Simulation summary

Within r2SCAN meta-GGA, AgAl2AuS4 in P2221 (remark: doubtful) is found to have a hole effective mass (harmonic mean over directions) of 0.972 m₀.
Ba2S2SeTe in Pm was studied in rev-vdW-DF2 (remark: doubtful: the gap is so narrow that the bands may be inverted), where its hole effective mass (harmonic mean over directions) equals 0.490 m₀.
CsLaS2 in R-3m was studied in HLE17 (remark: doubtful), where its hole effective mass (harmonic mean over directions) equals 1.381 m₀.
Within mBEEF, ScNbO4 in I41/a (remark: doubtful) is found to have a hole effective mass (harmonic mean over directions) of 1.978 m₀.
Ge3NiPt2Zr3 in P3m1 ((11-20)-plane biaxial strain: +1%) was studied in r2SCAN+SOC, where its hole effective mass (harmonic mean over directions) equals 0.454 m₀, its energy difference ΔE with respect to the unstrained lattice equals 3.069 meV/atom and its ⟨σ∥⟩ (tension positive) equals 2.596 GPa.
Within DFT (PBEsol), Bi2Si2O7 in C2/m is found to have a hole effective mass (harmonic mean over directions) of 0.893 m₀.
Within DFT (PBEsol), Ag2GaAlSe4 in I-4 is found to have a hole effective mass (harmonic mean over directions) of 0.221 m₀, an arithmetic mean of the Voigt and Reuss shear moduli of 18.25 GPa, a Hill-averaged Young's modulus of 49.80 GPa, an elastic modulus C11 of 79.77 GPa and an elastic modulus C12 of 54.32 GPa.
CdMg2Te4Zn in Pmm2 was studied in mTASK, where its hole effective mass (harmonic mean over directions) equals 0.407 m₀.
C2I4O2Pt2 in C2/c (at 1 GPa) was studied in HSE06+D3(BJ) (remark: doubtful), where its hole effective mass (harmonic mean over directions) equals 1.590 m₀.
AgMnNaTe2 in Cm (at a pressure of 0.5 GPa) was studied in DFT (PBEsol), where its hole effective mass (harmonic mean over directions) equals 0.308 m₀ and its largest local magnetic moment (spin contribution) equals 4.053 μB.
Fr2Na3Br4Cl in C2/m was studied in r2SCAN meta-GGA (remark: doubtful), where its hole effective mass (harmonic mean over directions) equals 3.117 m₀.
Within r2SCAN meta-GGA, KGeO2H in Cmcm (remark: doubtful) is found to have a hole effective mass (harmonic mean over directions) of 1.813 m₀.